Calculated properties

Formula; Symmetry; Case; Method; Result
Zn2SeMoO7; P2_1; point defect As(O) (site 6 of 7), 1 in 28; HSE06 hybrid DFT; "theoretical widest gap near the Fermi level 1.901 eV; theoretical gap between filled and empty levels 1.901 eV; net spin moment of the cell 1 μB; largest spin moment on one atom 0.415 μB"
HfTiSe4; Imma; -; r²SCANh; "theoretical widest gap near the Fermi level 0.280 eV; theoretical gap between filled and empty levels 0.280 eV"
Cu2HgBr3I; P1; -; HSE06 hybrid DFT; "theoretical widest gap near the Fermi level 1.596 eV; theoretical gap between filled and empty levels 1.596 eV"
Sn2Ge2S3Se5; -; Al substituting for Ge (next to 2 S and 4 Se) in a sheet, 1 in 4; TASK; "theoretical widest gap near the Fermi level 1.188 eV; theoretical gap between filled and empty levels 0.000 eV"